[DFT (r2SCAN)] LiEu2(CN2)Br3 (Fd-3m): averaged Li self-IFC = 17 N/m, averaged Eu self-IFC = 86 N/m, averaged C self-IFC = 867 N/m, averaged N self-IFC = 489 N/m, averaged Br self-IFC = 39 N/m
[hybrid DFT (HSE06)] BeCd2O3 (Cmc21, #36), (1 0 0) surface, outermost layer BeO, subsurface O, from the bulk band edges: E_vac − E_CBM = 5.4 eV
[hybrid DFT (HSE06)] Hg2MgS3 (Imm2, #44), Cr incorporated on the Mg sublattice: transition level ε(+2/+1) measured from the VBM = 0.19 eV, transition level ε(+2/+1) measured down from the CBM = 1.35 eV, transition level ε(+1/0) measured from the VBM = 0.86 eV, transition level ε(+1/0) measured down from the CBM = 0.68 eV
[DFT (r2SCAN)] PdAgCsF6 (P312, #149): E above hull = 39 meV per atom, atomisation energy per atom = 3.29 eV/atom, density ρ = 4.09 g/cc